## Ag2SiP2 (I-42d)
G0W0@r²SCAN results
G0W0 Fermi surface complexity factor for electrons: 2.4
m_e* (G0W0, lightest direction): 0.14 m0
G₀W₀ conduction-band effective mass in the heavy-mass direction: 0.85 m0
assured G₀W₀ conduction-band complexity factor: 2.4
assured conduction-band density of states effective mass in the G0W0 approximation: 0.36 m0